First-principles data

According to r²SCAN, 193Ir Mössbauer spectroscopy of ZnCoIrO6 (P-31c) has an isomer shift against Ir metal (Ir) of 1.02 mm/s.
At the r²SCAN level, 193Ir Mössbauer spectroscopy of Zr3IrC (Cmcm) shows an isomer shift against Ir metal (Ir) of 2.27 mm/s.